compound  symmetry  functional  result
rhombohedral Ti3V2CN4  R3m  DFT-PBEsol  unit cell volume (hexagonal axes) 271.2 Å³; number of atoms in the cell 30
rhombohedral PdBO2  R-3m  DFT-r2SCAN  unit cell volume (hexagonal axes, 12 atoms) 99.72 Å³
tetragonal Os2PO5  I41/amd  DFT-r2SCAN  volume of the unit cell (Z = 4) 375.9 Å³
trigonal Ba3OS2  P-3m1  DFT-r2SCAN  volume of the unit cell (Z = 1) 172.0 Å³
monoclinic CH5NO2  Pc  r²SCAN+D4  unit cell volume (Z = 2) 153.1 Å³; volume per atom 8.504 Å³
rhombohedral AlBN2  R3m  DFT-PBEsol  unit cell volume (hexagonal axes) 195.8 Å³; number of atoms in the cell 24
rhombohedral Ca4Ag2Sn  R-3m  DFT-r2SCAN  unit-cell volume (hexagonal axes) 607.3 Å³; number of atoms in the cell 21
AlGaP2  P-4m2  DFT-PBEsol  cell volume V 81.16 Å³; number of formula units Z 1
Bi15Sc16GaO48  R3  r²SCANh  unit-cell volume (hexagonal axes, 240 atoms) 3218 Å³; volume per atom 13.41 Å³
tetragonal Sn3Ge2C  I-4m2  DFT-r2SCAN  unit cell volume (Z = 2) 288.7 Å³; volume per atom 24.06 Å³
hexagonal Ni2MoS5  P63/mmc  r²SCAN+rVV10  conventional cell volume (16 atoms) 263.2 Å³; volume per atom 16.45 Å³
orthorhombic Ca2BeP2  Ibam  DFT-PBE  volume of the conventional unit cell (20 atoms) 404.0 Å³
ordered Hf0.5Zr0.5O2  R-3m  CHGNet 0.3.0 (machine-learned potential)  cell volume (hexagonal axes, 18 atoms) 200.2 Å³
tetragonal ordered In0.75Ga0.25Bi  I-42m  DFT-PBEsol  unit cell volume 454.2 Å³; number of atoms in the cell 16
Cd8SeTe7  R3m  Stillinger-Weber (force field)  cell volume (hexagonal axes, 48 atoms) 1591 Å³; volume per atom 33.15 Å³
orthorhombic MnCoB  Fmmm  PET-OMat-S (machine-learned potential)  unit cell volume 212.3 Å³; number of atoms in the cell 24
orthorhombic Ti5Pb  Cmmm  DFT-PBEsol  cell volume V 211.8 Å³; number of formula units Z 2; volume per atom 17.65 Å³
Mn3Pt12Al  P4/mmm  DFT-r2SCAN  unit-cell volume 238.1 Å³; number of formula units Z 1
monoclinic Sr2ZnAl3  Cm  DFT-PBEsol  volume of the conventional unit cell (Z = 2) 286.3 Å³
rhombohedral Gd6TaO12  R-3  SevenNet-l3i5 (machine-learned potential)  unit cell volume (hexagonal axes) 819.7 Å³; number of formula units Z 3; volume per atom 14.38 Å³
orthorhombic IrPtGe2  Pmc21  DFT-PBE  conventional cell volume 130.6 Å³; number of atoms in the cell 8
cubic Sr2AlBiO6  Fm-3m  revTPSS  volume of the conventional unit cell 511.0 Å³; number of atoms in the cell 40
tetragonal Y5Au4Ga  P4/mmm  DFT-r2SCAN  cell volume 230.0 Å³; number of formula units Z 1
hexagonal TiTaVB6  P6mm  DFT-PBE  cell volume (9 atoms) 76.86 Å³; volume per atom 8.540 Å³
tetragonal Bi2Mn2O3S2  I4/mmm  r²SCAN+rVV10  unit cell volume (18 atoms) 286.0 Å³
hexagonal ZrRuSi  P-62m  DFT-HSE06  conventional cell volume (Z = 3) 141.0 Å³
tetragonal Pb2ZrSnO6  P4/mmm  PET-OMAD-S (machine-learned potential)  unit cell volume (10 atoms) 138.5 Å³
trigonal ordered Zr0.2Ti0.8Se2  P-3m1  rVV10  volume of the unit cell (15 atoms) 346.4 Å³
tetragonal MgNi4As2  P42/mnm  DFT-r2SCAN  unit cell volume 186.1 Å³; number of atoms in the cell 14; volume per atom 13.29 Å³
orthorhombic Au2Ag6Bi  Immm  DFT-r2SCAN  unit cell volume (Z = 2) 338.5 Å³; volume per atom 18.81 Å³
rhombohedral Co2BiSbO6  R-3  PET-OMat-S (machine-learned potential)  volume of the conventional unit cell (hexagonal axes, 30 atoms) 407.9 Å³; volume per atom 13.60 Å³
monoclinic P2O5  C2/c  DFT-PBEsol  unit cell volume 294.1 Å³; number of formula units Z 4; volume per atom 10.50 Å³